We ran r2SCAN shifted to the HSE06 gap on Na₂NiS₂ in Cmc2₁ and found that its refractive index at long wavelengths is 2.26, its electronic permittivity is 5.12, its refractive index at 589 nm is 2.42, its birefringence at long wavelengths is 0.467, its birefringence at 589 nm is 0.583 and its onset of direct absorption at 1 per μm is 2.96 eV.
We ran r2SCAN+U shifted to the HSE06 gap on Rb2NaTiF6 in Immm and found that its refractive index at long wavelengths is 1.47, its electronic permittivity is 2.17, its refractive index at 589 nm is 1.48, its birefringence at long wavelengths is 0.007, its birefringence at 589 nm is 0.007 and its Abbe number is 82.
When CoTiWO₆ in P-31c is calculated with r2SCAN+U shifted to the HSE06 gap, the refractive index at long wavelengths is 2.35, the electronic permittivity is 5.53, the refractive index at 589 nm is 2.46, the birefringence at long wavelengths is 0.193, the birefringence at 589 nm is 0.218 and the Abbe number is 16.
We ran r2SCAN+rVV10 shifted to the HSE06 gap on K4Na2BiSb in P-6m2 and found that its refractive index at long wavelengths is 2.68, its electronic permittivity is 7.19, its refractive index at 589 nm is 3.44, its birefringence at long wavelengths is 0.113, its birefringence at 589 nm is 0.263 and its onset of direct absorption at 1 per μm is 0.87 eV.
When TlWF₆ in P-1 is calculated with r2SCAN+U shifted to the HSE06 gap, the refractive index at long wavelengths is 1.71, the electronic permittivity is 2.94, the refractive index at 589 nm is 1.76, the birefringence at long wavelengths is 0.034, the birefringence at 589 nm is 0.044 and the onset of direct absorption at 1 per μm is 4.35 eV.
We ran r2SCAN+rVV10 shifted to the HSE06 gap on Rb₂KLaCl₆ in P2₁/c and found that its refractive index at long wavelengths is 1.59, its electronic permittivity is 2.52, its refractive index at 589 nm is 1.61, its birefringence at long wavelengths is 0.004, its birefringence at 589 nm is 0.005 and its Abbe number is 50.
When ordered BeTe₀.₅Se₀.₅ in I-42d is calculated with r2SCAN shifted to the HSE06 gap, the refractive index at long wavelengths is 2.51, the electronic permittivity is 6.28, the refractive index at 589 nm is 2.62, the birefringence at long wavelengths is 0.003, the birefringence at 589 nm is 0.003 and the Abbe number is 18.
We ran r2SCAN+U+rVV10 shifted to the HSE06 gap on KNiCoCl6 in P312 and found that its refractive index at long wavelengths is 1.87, its electronic permittivity is 3.50, its refractive index at 589 nm is 1.95, its birefringence at long wavelengths is 0.065, its birefringence at 589 nm is 0.088 and its Abbe number is 14.
When Ag₁₀Ge₄O₁₃ in P-1 is calculated with r2SCAN shifted to the HSE06 gap, the refractive index at long wavelengths is 2.22, the electronic permittivity is 4.91, the refractive index at 589 nm is 2.39, the birefringence at long wavelengths is 0.037, the birefringence at 589 nm is 0.044 and the onset of direct absorption at 1 per μm is 1.63 eV.
When VSe4Br in C2/c is calculated with r2SCAN+rVV10 shifted to the HSE06 gap, the refractive index at long wavelengths is 4.33, the electronic permittivity is 18.7, the refractive index at 589 nm is 3.50, the birefringence at long wavelengths is 2.067, the birefringence at 589 nm is 1.866 and the onset of direct absorption at 1 per μm is 0.59 eV.
When SrMnZrN₃ in P2₁/m is calculated with r2SCAN shifted to the HSE06 gap, the refractive index at long wavelengths is 2.77, the electronic permittivity is 7.65, the refractive index at 589 nm is 3.63, the birefringence at long wavelengths is 0.639, the birefringence at 589 nm is 1.687 and the onset of direct absorption at 1 per μm is 1.99 eV.
We ran r2SCAN+rVV10 shifted to the HSE06 gap on Ba2Ge2Se5 in Pnma and found that its refractive index at long wavelengths is 2.59, its electronic permittivity is 6.73, its refractive index at 589 nm is 3.09, its birefringence at long wavelengths is 0.043, its birefringence at 589 nm is 0.340 and its onset of direct absorption at 1 per μm is 2.08 eV.
When TlBa₂ReN₄ in P2₁/m is calculated with r2SCAN shifted to the HSE06 gap, the refractive index at long wavelengths is 2.52, the electronic permittivity is 6.37, the refractive index at 589 nm is 2.72, the birefringence at long wavelengths is 0.054, the birefringence at 589 nm is 0.076 and the Abbe number is 8.9.
When Na₃FeSe₃ in P2₁/c is calculated with r2SCAN shifted to the HSE06 gap, the refractive index at long wavelengths is 2.24, the electronic permittivity is 5.01, the refractive index at 589 nm is 2.56, the birefringence at long wavelengths is 0.071, the birefringence at 589 nm is 0.124 and the onset of direct absorption at 1 per μm is 2.38 eV.
We ran r2SCAN+U shifted to the HSE06 gap on NaCoF₄ in P2₁/c and found that its refractive index at long wavelengths is 1.53, its electronic permittivity is 2.35, its refractive index at 589 nm is 1.56, its birefringence at long wavelengths is 0.098, its birefringence at 589 nm is 0.109 and its Abbe number is 27.
When LiTl₂MnCl₅ in Cmc2₁ is calculated with r2SCAN+U+rVV10 shifted to the HSE06 gap, the refractive index at long wavelengths is 1.95, the electronic permittivity is 3.81, the refractive index at 589 nm is 2.01, the birefringence at long wavelengths is 0.033, the birefringence at 589 nm is 0.041 and the Abbe number is 23.